Calculated properties

Task: estimate the r2SCAN+rVV10 result for HgGeS in Cmc21.
Answer: calculated bandgap energy 0.0 eV

Q: What does PBEsol give for orthorhombic MgRuGa in Pmmm (+1.6% equibiaxial strain in (100))?
A: The lowest ω_opt(Γ) (< 0 if imaginary) is 139.1 cm^-1.

Task: estimate the r2SCAN+rVV10 result for monoclinic LiTlHgTe2 in C2/m.
Answer: formation energy relative to the convex hull 30 meV atom⁻¹, E_coh 2.45 eV per atom, mass density 7.46 g/cc and E_form (SOC) -0.479 eV per atom

Task: estimate the HSE06 + spin-orbit coupling result for electron transport in orthorhombic zirconium oxyphosphate in Cmce.
Answer: thermopower at 600 K for a doping level of 1e+18 cm⁻³ -750 uV/K, thermopower at 600 K for a doping level of 1e+19 cm⁻³ -551 uV/K, thermopower at 600 K for a doping level of 1e+20 cm⁻³ -353 uV/K and thermopower at 600 K for a doping level of 1e+21 cm⁻³ -153 uV/K

Task: estimate the r2SCAN+rVV10 result for C12H12BrNO5 in P21.
Answer: carbon 2p occupation number per atom 2.7, C 2p-band center vs. VBM (occupied states) -4.81 eV, hydrogen 1s occupation number per atom 0.7, H 1s-band center vs. VBM (occupied states) -5.26 eV, oxygen 2p occupation number per atom 4.5 and O 2p-band center vs. VBM (occupied states) -3.63 eV

Task: estimate the r²SCAN result for monoclinic PdAu3Ga3 in C2/m.
Answer: gallium 4p occupation number per atom 2.1 and band center ε_4p − EF of occupied Ga states -3.89 eV

Q: What does r2SCAN+rVV10 give for orthorhombic FrTl3Cl4 in Cmmm?
A: The thallium 6s occupation number per atom is 1.9, the Tl 6s-band center vs. VBM (occupied states) is -3.42 eV, the thallium 6p occupation number per atom is 0.7, the chlorine 3p occupation number per atom is 5.5 and the Cl 3p-band center vs. VBM (occupied states) is -1.78 eV.

Task: estimate the PBEsol result for hexagonal potassium dichloroiodate(I) in P63/mmc.
Answer: ε∞ (isotropic average) 2.718, static refractive index n(0) averaged over directions 1.649 and extraordinary minus ordinary refractive index 0.500

Q: What does GFN1-xTB (tight binding) give for trigonal In5GaN6 in P3m1?
A: The atomic volume is 17 Å3/atom.

Q: What does r²SCAN give for monoclinic La4Se3SCl4 in Pm ((001) plane strained biaxially by +2.4%, remaining dimensions unchanged)?
A: The strain energy is 12.39 meV atom⁻¹ and the average in-plane normal stress (+ tensile, − compressive) is 3.043 GPa.

Task: estimate the r²SCAN result for hexagonal HfCuZn in P-6m2.
Answer: density of states N(E) averaged over approximately EF ± 0.2 eV 0.708 states/eV per atom, average Fermi velocity 4.764 10⁵ m/s, orientationally averaged unscreened plasma frequency 5.536 eV, in-plane Drude plasma frequency 4.718 eV, ħω_p,c 6.885 eV and mean ρ0 × λ over crystal directions 8.520 10⁻¹⁶ Ω m²

Q: What does r²SCAN give for CaBe2Ge2-type SmNi2As2?
A: The band center ε_4p − EF of occupied As states is -4.45 eV.

Task: estimate the r²SCAN result for Mg2ZnP2 in P3m1 (remark: signs depend on the cell's orientation).
Answer: Pockels tensor component r22 (electronic part) -0.42 pm/V, Pockels tensor component r33 (electronic part) -1.07 pm/V, Pockels tensor component r51 (electronic part) -0.10 pm/V and Pockels tensor component r13 (electronic part) -0.11 pm/V

Task: estimate the r2SCAN+rVV10 result for MgO(100) [Fm-3m]/KErS2(0001) [R-3m], fit 2.
Answer: work of separation 0.159 J m⁻², minimum interfacial distance 3.60 Å and interface dipole potential step ΔV 0.107 eV

Task: estimate the r2SCAN+rVV10 result for C12H12AuClF6N3P in P-1.
Answer: enthalpy of formation -0.6 eV per atom

Task: estimate the SevenNet-0 (machine-learned potential) result for MnZnSi in P4/nmm (remark: not the ground state).
Answer: K0 96 GPa

Q: What does r2SCAN+DMFT at 600 K with a fixed double counting give for Fe3Rh4Ge in P4/mmm?
A: The spectral weight on magnetic ions normalised to the total at the poorer edge of the DMFT energy gap, assigned 0 if there is no gap or a broad band sets it is 0.00 %.

Q: What does r2SCAN+rVV10 give for Amm2 BaTiO3(100) on Cmcm BaZnOS(010)?
A: The work of separation is 0.65 J m⁻² and the minimum interfacial distance is 2.57 Å.

Q: What does r2SCAN with HSE06 band edges give for a N vacancy defect in tetragonal SrMg3TiN4 in I41/a (16f lattice site located at 0.08, 0.08, 0.69)?
A: The (3+/2+) defect level above the top of the valence band is 0.65 eV, the (3+/2+) defect level below the bottom of the conduction band is 2.95 eV, the (2+/1+) defect level above the top of the valence band is 1.38 eV, the (2+/1+) defect level below the bottom of the conduction band is 2.22 eV, the (1+/0) defect level above the top of the valence band is 2.40 eV and the (1+/0) defect level below the bottom of the conduction band is 1.19 eV.

Q: What does r²SCAN give for orthorhombic Y3Ru2Rh in Cmmm?
A: The bulk resistivity times mean free path along the axis where the product is largest is 11.6 ×10⁻¹⁶ Ω m².

Q: What does r²SCAN give for MgCd2S3 in Imm2?
A: The modulus of rigidity is 18.3 GPa, the Young's modulus of elasticity is 49.9 GPa, the Poisson ratio (ν) is 0.36, the mass density is 3.91 g/cc, the bulk modulus is 60.1 GPa and the universal anisotropy index (5G_V/GR + KV/KR − 6) is 1.3.

Q: What does r2SCAN+rVV10 give for the (11-1) surface of AgInTeSe in Cc (ending in Se over In, from the bulk band edges)?
A: The surface ionisation energy is 5.5 eV.

Task: estimate the r2SCAN+U+rVV10 result for hexagonal rubidium cobalt trichloride in P63/mmc.
Answer: second-order elastic constant C11 43.6 GPa, second-order elastic constant C12 15.2 GPa, second-order elastic constant C13 8.7 GPa, second-order elastic constant C33 63.8 GPa and second-order elastic constant C44 2.2 GPa

Q: What does r²SCAN give for trigonal CaLaIrO6 in P-31c?
A: The magnitude of ms(Ir) with SOC is 0.70 μB and the net μ_spin (SOC) is 1.84 μB per formula unit.